MACE-MPA-0+D3(BJ) (machine-learned potential) gives a nanosheet of ZrTiS4 (#10) (2-layer) a cleaving energy of 0.4 J m⁻².

r²SCAN+rVV10 gives CsTlSnBr6 (#149) an average volume per atom of 42 Å³ per atom.

DFT (r2SCAN) predicts that V4Mo3Rh (#47) has a lightness (L*) of 83, a CIELAB a* (+ red, − green) of 3, a b* of 3 and a CIELAB chroma C* of 4.

DFT (r2SCAN) gives cubic double perovskite Sr2AlTaO6 an electron Fröhlich parameter α_e of 2.88, a polaronic binding energy of a conduction electron of 225 meV, an electron polaron effective mass of 1.9 m0, a hole–LO-phonon Fröhlich coupling α_h of 3.62, a binding energy of the hole polaron of 286 meV and a polaron effective mass m_p* (holes) of 4.1 m0.

hybrid DFT (HSE06) predicts that (NH4)2MnF6 (#186) has a computed smallest direct gap of 5.70 eV.

MVS gives InAl3P4 (#38) an electron effective mass m* of 0.33 m0.

DFT (r2SCAN) gives Ruddlesden-Popper Sr2IrO4 a DOS at E_F with SOC of 0.28 per eV per atom.

r²SCAN+rVV10 predicts that Hg4Te3S (#115) has a Hg–S nearest-neighbor distance of 2.61 Å and a Hg–Te nearest-neighbor distance of 2.81 Å.